Compound, Space group, Case, Method, Remark, Result
Cs2TlRuF6, Fm-3m, "(110) surface, 6.5 Å film", r²SCAN+D3(BJ)-ATM, -, surface energy 0.20 J/m²
BaRhSn, P213, -, r2SCAN, -, dip position in the reflection spectrum 400 nm; reflectance at the dip minimum 34 %
hexagonal ThHg2, "P6_3/mmc, No. 194", -, r2SCAN, -, Th 6d orbital occupancy per atom 3.3; mean energy of the filled thorium 6d states measured from the Fermi level -2.33 eV; Th 5f orbital occupancy per atom 0.5; mean energy of the filled thorium 5f states measured from the Fermi level -1.61 eV; Hg 5d orbital occupancy per atom 9.8; mean energy of the filled mercury 5d states measured from the Fermi level -7.91 eV
La4Ag3Sn, I4/mmm, -, r2SCAN, -, on-site magnetic moment m_La 0.10 μB
orthorhombic CrPd4Au, "Pmmm, No. 47", -, r2SCAN, -, highest spin moment in any atom-centred sphere 3.29 μB
Cs2H2As2O7, C2/c, -, r2SCAN, -, E_hull 0.0 meV/atom; E_coh 3.99 eV/atom; density 3.93 g/cc
Ta5NbS8, Pm, -, PET-MAD-S 1.6 (machine-learned potential), -, K_0 94 GPa
orthorhombic Sc2Pd4GeSi, "Amm2, No. 38", -, r2SCAN, "metallic, and in good metals electrons carry most of the heat", "K/μ 2.59; P-wave velocity V_P 5.31 km/s; speed of sound (transverse waves) 2.68 km/s; average sound velocity 3.00 km/s; θ_Debye 353 K; κ_L,min 0.93 W/(m K)"
hexagonal Hf6FeTe2, "P-62m, No. 189", -, r2SCAN, -, T_ord (mean field) 233 K; Weiss temperature θ_W 233 K
cubic Pd17Se15, "Pm-3m, No. 221", -, r2SCAN, -, elastic constant C11 149 GPa; elastic constant C12 88.8 GPa; elastic constant C44 37.6 GPa
tetragonal CrCuAu6, "P4/mmm, No. 123", -, r²SCAN + SOC, -, spin-only magnetisation 0.40 T
orthorhombic La5Co2In, "Immm, No. 71", -, r2SCAN, -, imaginary part of the interband dielectric function at 0.5 eV 89; imaginary part of the interband dielectric function at 0.75 eV 59; imaginary part of the interband dielectric function at 1 eV 41; imaginary part of the interband dielectric function at 1.25 eV 30; imaginary part of the interband dielectric function at 1.5 eV 26; imaginary part of the interband dielectric function at 2 eV 21
cubic Fe(110)/cubic FeRh(110) interface, -, -, r²SCAN+rVV10, -, work of separation 5.40 J/m²; shortest interatomic distance across the interface 2.48 angstrom; contact potential difference Φ(Fe) − Φ(FeRh) -0.251 eV
hexagonal Ca2In, "P-62m, No. 189", -, HSE06, -, enthalpy of formation -0.40 eV/atom
ZnTi4In5, P4/mmm, -, PBEsol, -, V/N 18.6 Å^3/atom
tetragonal YRh2NiB, "P4/mmm, No. 123", uniaxial [100] strain of -1%, r2SCAN, -, lowest zone-center optical phonon frequency (negative if imaginary) 88.50 cm^-1
tetragonal Ga2SiTe, "I-42d, No. 122", "neutral Te vacancy, Te-rich", r²SCAN+rVV10, -, unrelaxed formation energy E_f 3.72 eV; variation of the total magnetic moment 0.0 μB
rutile GeO2, -, Ga incorporated on the Ge sublattice adjacent to F incorporated on the O sublattice, HSE06, -, "pair binding energy (E_F at the VBM, > 0 is attractive) 0.47 eV; pair binding energy (E_F at midgap, > 0 is attractive) 0.70 eV; pair binding energy (E_F at the CBM, > 0 is attractive) 0.70 eV; pair binding energy (neutral defects, > 0 is attractive) 4.21 eV"
orthorhombic Y4Ge7, "C222_1, No. 20", -, r2SCAN, -, elastic constant C11 139 GPa; elastic constant C12 52.3 GPa; elastic constant C13 39.3 GPa; elastic constant C22 151 GPa; elastic constant C23 53.7 GPa; elastic constant C33 133 GPa
Sr3Sn2As4, C2/c, -, r²SCAN+rVV10, -, average net Bader charge per Sr atom 1.46 e; average net Bader charge per Sn atom 0.41 e; average net Bader charge per As atom -1.30 e
Zr3CoRu2, P4/mmm, -, r²SCAN + SOC, -, spin-only magnetisation 0.13 T
orthorhombic HfCoNiPt, "Pmmm, No. 47", -, r2SCAN, "metallic, and in good metals electrons carry most of the heat", "K/μ 1.84; P-wave velocity V_P 4.96 km/s; speed of sound (transverse waves) 2.78 km/s; average sound velocity 3.10 km/s; θ_Debye 384 K; κ_L,min 1.0 W/(m K)"
cubic Er4Sb3, "I-43d, No. 220", -, r²SCAN+rVV10, -, plasma frequency 2.38 eV; square root of the mean-square Fermi velocity 2.53 ×10⁵ m/s; product of resistivity and mean free path 23.5 ×10⁻¹⁶ Ω m²
CoIr2, I4/mmm, -, r2SCAN, -, free-carrier plasma energy without interband screening 6.26 eV; lowest of the three principal unscreened plasma energies 5.10 eV; plasmonic FOM (−Re ε/Im ε) at 633 nm 0.62; opaque-surface solar absorptance α_sol 23 %; visible light transmittance of a 10 nm film 11 %; spectral extent of optical hyperbolicity 0.00 eV